DFT-r2SCAN predicts that Am₂(CN₂)₃ (space group No. 12) has a ΔEf of -0.66 eV atom⁻¹. r2SCAN+rVV10 predicts that Ag2CdGeTe4 (space group I-4) has a ΔEf of -0.17 eV atom⁻¹. DFT-r2SCAN predicts that CaSbF₆ (space group No. 148) has a ΔEf of -3.01 eV atom⁻¹. DFT-PBE gives double perovskite cesium sodium iron chloride a ΔEf of -1.54 eV atom⁻¹.